Calculated properties

| formula | symmetry | method | cell volume per atom [Å³ per atom] |
|---|---|---|---|
| hafnium gold carbide Hf4AuC3 | P6_3/mmc | r²SCAN | 14.4 |